Computed values

Q: What does HSE06 give for Cs2UI4Br2 (space group P-1)?
A: The theoretical Eg^dir is 2.62 eV.

Task: estimate the HSE06 result for C8H6CuN8 (space group C2/c).
Answer: theoretical Eg^dir 3.71 eV

Task: estimate the HSE06 result for ZrP2Se6 (space group R3).
Answer: theoretical Eg^dir 2.32 eV and theoretical energy gap including spin-orbit interaction 2.22 eV

Task: estimate the HSE06+D3 result for Rb3Li2SiAs3 (space group C2/m).
Answer: theoretical Eg^dir 2.24 eV, theoretical energy gap including spin-orbit interaction 1.98 eV, density ρ 3.97 g/cm³ and E_compound − E_competing phases -22 meV atom⁻¹

Task: estimate the r2SCAN+U result for Ag2MoO5 (space group C2/c).
Answer: theoretical Eg^dir 0.16 eV

Task: estimate the GW (G₀W₀@r2SCAN) result for CsLaNb2O7 (space group P4/mmm).
Answer: theoretical Eg^dir 3.69 eV, quasi-particle pole strength at the valence band top 0.75, quasiparticle renormalization factor Z at the CBM 0.80, theoretical energy gap including spin-orbit interaction 3.41 eV and theoretical lowest direct bandgap including spin-orbit interaction 3.65 eV

Task: estimate the HSE06 result for C8H14N4O4 (space group P-1).
Answer: theoretical Eg^dir 3.97 eV and theoretical energy gap including spin-orbit interaction 3.91 eV

Task: estimate the HSE06 result for Rb2NiNp3O12 (space group R-3m).
Answer: theoretical Eg^dir 2.77 eV

Q: What does HSE06 give for Ag2HfTi2S6 (space group P-31m)?
A: The theoretical Eg^dir is 0.76 eV and the theoretical energy gap including spin-orbit interaction is 0.73 eV.

Q: What does HSE06 give for Na3SbS4 (space group I-43m)?
A: The theoretical Eg^dir is 3.14 eV, the theoretical energy gap including spin-orbit interaction is 3.10 eV and the theoretical lowest direct bandgap including spin-orbit interaction is 3.13 eV.

Q: What does HSE06 give for Zn3InAsSe3 (space group Pmm2)?
A: The theoretical Eg^dir is 1.45 eV, the theoretical energy gap including spin-orbit interaction is 1.40 eV, the density ρ is 5.26 g/cm³ and the E_compound − E_competing phases is 36 meV atom⁻¹.

Task: estimate the r2SCANh result for PtZn2Si (space group I41/amd).
Answer: theoretical Eg^dir 0.45 eV and density ρ 5.82 g/cm³